DFT results

According to r²SCAN, Y3Tl (space group Pm-3m) (+1.5% biaxial strain in the (111) plane, other dimensions held) has a density of electronic states g(E) within roughly 0.2 eV on either side of the Fermi level of 1.557 states/eV per atom, a ⟨vF⟩ of 2.210 10⁵ m/s, a strain energy per atom of 4.823 meV atom⁻¹ and a mean in-plane stress σ∥ (positive = tensile) of 1.623 GPa. At the revTPSS level, beta-MoB (space group Cmcm) shows a density of electronic states g(E) within roughly 0.2 eV on either side of the Fermi level of 0.446 states/eV per atom and a ⟨vF⟩ of 5.888 10⁵ m/s.